Simulation summary

zinc metagermanate (ZnGeO3) [Pmma, No. 51] was studied in DFT-HSE06, where its theoretical direct band gap equals 2.96 eV and its theoretical fundamental gap including spin–orbit effects equals 2.96 eV.